Computed values

We ran HISS on CoPd3Ni3 in No. 44 (remark: another spin order may be lower) and found that its magnetic moment is 5.97 μB per formula unit.

We ran r²SCAN+U on CuMnCrO4 in P4122 and found that its magnetic moment is 6.00 μB per formula unit.

When Ti5V in No. 38 is calculated with r2SCAN, the magnetic moment is 0.00 μB per formula unit.

We ran PBEsol on Hf5Pb3O in No. 193 and found that its magnetic moment is 0.00 μB per formula unit.

When Sc3PbC in No. 221 is calculated with r²SCAN+rVV10, the magnetic moment is 0.00 μB per formula unit.

When Na3La2PaS6 in No. 12 is calculated with r2SCAN, the magnetic moment is 0.00 μB per formula unit.

When Ni2SiO4 in Pnma is calculated with r²SCAN+U, the magnetic moment is 0.00 μB per formula unit.

When LiSc5Al2 in No. 123 is calculated with r2SCAN, the magnetic moment is 0.00 μB per formula unit.

When tetragonal LiBO2 is calculated with r2SCAN, the magnetic moment is 0.00 μB per formula unit.

We ran r2SCAN on LaZrTa3O11 in No. 182 and found that its magnetic moment is 0.00 μB per formula unit.

When Cu3Cd2Ge in No. 213 is calculated with r2SCAN, the magnetic moment is 0.00 μB per formula unit.

We ran PBE+U on NaCrSe2 in No. 166 and found that its magnetic moment is 3.0 μB per formula unit.

We ran r²SCAN+U on SrRhPuO6 in P-31c and found that its magnetic moment is 0.00 μB per formula unit.

We ran r2SCAN on Sc3ZnTl2 in No. 123 (remark: the magnetic order is undecided) and found that its magnetic moment is 0.65 μB per formula unit.

When BaIrSnO6 in No. 149 is calculated with LDA (remark: not the ground state), the magnetic moment is 1.49 μB per formula unit.

When CrRh6Ru in No. 123 is calculated with MS-PBEl (remark: other calculations of this phase find no net moment), the magnetic moment is 2.50 μB per formula unit.

We ran r²SCAN+rVV10 on NaReP2 in No. 194 and found that its magnetic moment is 0.00 μB per formula unit.

We ran r2SCAN on CaMnZnP2 in No. 156 and found that its magnetic moment is 0.00 μB per formula unit.

We ran r2SCAN on K2AgF6 in No. 12 and found that its magnetic moment is 0.00 μB per formula unit.

We ran N12 on Hf2Co6B in No. 225 and found that its magnetic moment is 2.49 μB per formula unit.

When V3Cr2C2N3 in No. 160 is calculated with rSCAN (remark: another spin order may be lower), the magnetic moment is 6.82 μB per formula unit.

When ScSbS3 in P21/m is calculated with r²SCAN+rVV10, the magnetic moment is 0.00 μB per formula unit.

We ran r2SCAN on LaRhAsO in No. 129 (remark: the magnetic order is undecided) and found that its magnetic moment is 0.00 μB per formula unit.

When GdRh2In in No. 139 is calculated with HISS (remark: another spin order may be lower), the magnetic moment is 7.06 μB per formula unit.

We ran r²SCAN+U on Ba3Mn4O9 in P-6m2 (remark: the magnetic order is undecided) and found that its magnetic moment is 6.00 μB per formula unit.

When PtVO4 in No. 109 is calculated with r²SCAN+U, the magnetic moment is 0.00 μB per formula unit.

We ran MGGAC on Ca4FeNi2C5 in C2/m (remark: not the ground state) and found that its magnetic moment is 2.55 μB per formula unit.

We ran r²SCAN+U on Li4V3OF11 in No. 1 and found that its magnetic moment is 0.00 μB per formula unit.

When Mg(SCN)2 in No. 14 is calculated with r2SCAN, the magnetic moment is 0.00 μB per formula unit.

We ran r2SCAN on Ti2TaZnC2 in P63/mmc and found that its magnetic moment is 0.00 μB per formula unit.

We ran r²SCANh on Ag24PdS7Br8 in P-1 and found that its magnetic moment is 0.00 μB per formula unit.

We ran r2SCAN on tetragonal As2O5 and found that its magnetic moment is 0.00 μB per formula unit.